r²SCAN run on triclinic Y4AgGa3 (P-1) finished: unit cell volume (Z = 2) = 386.6 Å³
PET-OMat-S (machine-learned potential) run on cubic Mo2PdNiSi2 (F-43m) finished: unit cell volume (96 atoms) = 1512 Å³, volume per atom = 15.75 Å³
r²SCAN run on Li2MgH4 (Cmmm) finished: unit cell volume = 142.1 Å³, number of formula units Z = 2
PET-OMAD-S (machine-learned potential) run on rhombohedral Ga7P4As3 (R3m) finished: unit cell volume (hexagonal axes, 42 atoms) = 889.9 Å³
r²SCAN run on hexagonal Li5Se (P-62m) finished: unit cell volume (6 atoms) = 104.6 Å³
r2SCAN+rVV10 run on tetragonal BaMn2As2 (I4/mmm) finished: unit cell volume (Z = 2) = 229.2 Å³
MACE-MPA-0 (machine-learned potential) run on TiTa2NbO8 (Pmm2) (remark: doubtful: it relaxed to a cell whose proportions differ from the given one's by over 8%) finished: unit cell volume = 217.6 Å³, number of formula units Z = 1
r²SCAN run on Zn3STe2 (P3m1) finished: unit cell volume = 306.1 Å³, number of atoms in the cell = 12
PET-OMAD-S+D3(BJ) (machine-learned potential) run on monoclinic CaAs4 (P2_1/c) finished: unit cell volume = 252.7 Å³, number of atoms in the cell = 10, volume per atom = 25.27 Å³
r²SCAN run on tetragonal Ti2NiSb6 (I4/m) finished: unit cell volume = 762.5 Å³, number of formula units Z = 4
PET-OMat-S (machine-learned potential) run on monoclinic Ge6SnSi3C6 (Pm) finished: unit cell volume = 230.0 Å³, number of formula units Z = 1
r²SCAN run on orthorhombic K3As7 (Cmc2_1) finished: unit cell volume = 1380 Å³, number of atoms in the cell = 40
r²SCAN run on Y8Si3Ge5O28 (P1) (remark: doubtful: the cell isn't fully relaxed) finished: unit cell volume = 560.7 Å³, number of formula units Z = 1
SevenNet-l3i5 (machine-learned potential) run on rhombohedral LaAuSeTe (R-3m) finished: unit cell volume (hexagonal axes) = 775.3 Å³, number of atoms in the cell = 24, volume per atom = 32.30 Å³
r²SCAN run on rhombohedral FrAgF6 (R-3m) finished: unit cell volume (hexagonal axes) = 455.3 Å³, number of atoms in the cell = 24, volume per atom = 18.97 Å³
GGA-PBEsol run on CaIrO3-type Ga2O3 (Cmcm) finished: unit cell volume = 185.3 Å³, number of atoms in the cell = 20, volume per atom = 9.263 Å³
MACE-MPA-0 (machine-learned potential) run on monoclinic Ni2Cu3 (C2/m) finished: unit cell volume = 115.1 Å³, number of formula units Z = 2
r²SCAN run on A15 V3Pd finished: unit cell volume (8 atoms) = 109.6 Å³
GGA-PBE run on orthorhombic ZrTi3O8 (C222) finished: unit cell volume = 296.5 Å³, number of atoms in the cell = 24
r²SCAN run on hexagonal Hf3NbC4 (P6_3/mmc) finished: unit cell volume (16 atoms) = 194.4 Å³
BEEF-vdW run on Ta3Pt (Pm-3n) finished: unit cell volume (Z = 2) = 140.6 Å³
MACE-MPA-0 (machine-learned potential) run on orthorhombic Nb3TaO8 (Pmmm) finished: unit cell volume = 146.3 Å³, number of atoms in the cell = 12, volume per atom = 12.19 Å³
r²SCAN run on cubic Mn (Im-3m) (remark: not the ground state) finished: unit cell volume = 21.50 Å³, number of atoms in the cell = 2, volume per atom = 10.75 Å³
GGA-PBEsol run on Li4Cd2SiGeO8 (Pm) finished: unit cell volume = 180.7 Å³, number of formula units Z = 1, volume per atom = 11.29 Å³